{"compound": "triclinic Sr₁₀CoFe₄Mo₅O₃₀", "space_group": "P1", "method": "r²SCAN+U", "d ln M/d ln V": -1.04, "modulus of hydrostatic compression [GPa]": 139}
{"compound": "cubic ScMn₂", "space_group": "Fd3̄m", "method": "PBEsol+SOC", "remark": "doubtful", "magnetization M [μB/atom]": 0.1}